Simulation summary

1. Pb7GeS8 (P213): r2SCAN+rVV10 (remark: without LO-TO splitting) highest optical phonon frequency at Γ 288 cm-1
2. Ti₂CN (R-3m): DFT (PBEsol) V/N 9.6 Å³/atom
3. K₅Na₅Tl₂O₈ (Pmc2₁): r2SCAN meta-GGA computed minimum direct band gap 1.87 eV
4. Ga₂InAs₂Sb (I-4m2): PET-OMAD-S (machine-learned potential) elastic modulus C44 37.65 GPa, isotropic Poisson ratio (VRH) 0.278, estimated Vickers hardness (empirical correlation) 4.265 GPa, polycrystalline longitudinal sound velocity 4.086 km/s, transverse sound velocity v_t of the polycrystalline aggregate 2.265 km/s, Debye temperature from elastic wave velocities 252.2 K
5. Ga₃AlSb₂As₂ (P3m1): PET-OMat-S (machine-learned potential) bulk modulus B_0 50 GPa
6. NaZrO(BO₃) (Pnma): r2SCAN meta-GGA E_form -2.90 eV per atom
7. Sr₄H₄BrCl₃ (I4mm): DFT (PBEsol) polycrystalline longitudinal sound velocity 4.402 km/s, transverse sound velocity v_t of the polycrystalline aggregate 2.520 km/s, Debye temperature from elastic wave velocities 310.2 K
8. GaAlAs₂ (R-3m): DFT (PBEsol) elastic modulus C13 73.77 GPa, elastic modulus C33 104.5 GPa, elastic modulus C44 41.21 GPa, isotropic Poisson ratio (VRH) 0.377, polycrystalline longitudinal sound velocity 4.525 km/s, transverse sound velocity v_t of the polycrystalline aggregate 2.010 km/s
9. hcp cadmium: DFT (PBE) bulk modulus B_0 51 GPa; vs observed: bulk modulus 46.7 GPa (hcp)
10. CsSbO₃ (R-3): rev-vdW-DF2 mass per unit volume 5.30 g/cm^3, E_compound − E_competing phases -16 meV/atom
11. GaSe, doped with 10^18 cm⁻³ N, grown at 900 °C with anion share 0.75: VASP (PBEsol) base-10 logarithm of the hole concentration per cm³ 16.85, acceptor ionization energy 0.152 eV, base-10 logarithm of the compensating charge per cubic centimeter 17.49, supersaturation (μ − μ_sat) 0.745 eV
12. CoF3 (C2/c): r2SCANh largest local moment 3.12 μB, spontaneous magnetization 0.00 T, lowest energy among non-FM spin configurations, referenced to FM -132 meV per magnetic atom; vs observed: CoF3 (R-3c): ordered moment 4.4 μB (for Co, 4.2 K)
13. SiGe₇ (P-42m), neutral Ge_Si center, 32-atom simulation cell, -1.5% equibiaxial strain parallel to (001): DFT (PBE) average nearest-neighbor outward relaxation at the defect site 0.045 angstrom, largest displacement of a host atom 0.045 angstrom
14. AlVO₄ (aluminum vanadate) (I-4): r2SCAN meta-GGA mass per unit volume 1.93 g/cm^3, E_compound − E_competing phases 39 meV/atom, cohesive energy 6.09 eV per atom
15. Ca₄SbCl₅ (C2/m): r2SCAN+rVV10 with independent particles and HSE06's gap, where absorption reaches 1 per μm (remark: by direct transitions alone, 0.04 eV above the indirect gap) photon energy at which the absorption coefficient reaches 1 μm⁻¹ 1.89 eV
16. CsAu₂F₇ (Ccce): r2SCAN meta-GGA mass per unit volume 6.17 g/cm^3, cohesive energy 2.93 eV per atom